At the r2SCAN+rVV10 level, I4/mcm Fe2B(101) on Pm-3m TlBr(110) (remark: this method failed a lab check: work of separation) shows a work of separation of 1.01 J/m².
At the r²SCAN level, Y3IrGa3Si2 in P-62m shows an electrons per atom (filled shells, Ga 4p) of 2.2, a band centre from the Fermi level (filled shells, Ga 4p) of -3.87 eV, an electrons per atom (filled shells, Si 3p) of 3.0 and a band centre from the Fermi level (filled shells, Si 3p) of -3.09 eV.
According to PBEsol, with the gap widened to HSE06's, rock-salt calcium polonide has an electronic permittivity with the gap widened to HSE06's of 6.9 and a static permittivity with the gap widened to HSE06's of 13.8.
At the HSE level, monoclinic MnPd2Co3 in C2/m (remark: without LO-TO splitting) shows a highest zone-center phonon of 245 cm-1.
At the HSE03 level, neutral interstitial N (N_i) in trigonal HfTa5N6 in P-3m1 (48-atom supercell) shows a density of states within about 0.4 eV of the Fermi level of 0.246 states/eV per atom.
At the G0W0+BSE level, rhombohedral CsOsF6 (caesium hexafluoroosmate(V)) in R-3m shows a binding energy of the lowest direct exciton of 4.709 eV, an energy of the lowest bright exciton of 4.970 eV and a refractive index at 589 nm with excitons of 1.522.
According to r²SCAN, tetragonal ThNi2B2C in I4/mmm has a bulk modulus of 202 GPa.
According to r²SCAN, tetragonal Zr5Al3(310) in I4/mcm has a surface energy of 1.9 J/m2.
At the GGA-PBEsol level, KAg2PS4 in I-42m (remark: without LO-TO splitting) shows a highest zone-center phonon of 517 cm-1.
According to r²SCAN, tetragonal Ta2Nb5(110) in I4/mmm (11.6 Å slab) has a mean distance to the nearest neighbour of 2.782 Å, a distance between the film's outermost nuclei of 9.213 Å and a shortest distance between two atoms of 2.751 Å.
At the PET-OMat-S (machine-learned potential) level, tetragonal NaMnSe2 in I-4m2 shows a bulk modulus of 33 GPa.
According to r2SCAN+U, BeCr2O4 in Pnma (at 600 K) has a lattice thermal conductivity of 19 W/(m K), an isotopically pure lattice thermal conductivity of 19 W/(m K), a lattice thermal conductivity in 100 nm grains of 12 W/(m K), a lattice thermal diffusivity of 4.8 mm²/s, an isochoric heat capacity of 4.04 MJ/(m³ K) and a heat capacity weighted anharmonic linewidth percent of frequency of 1.1.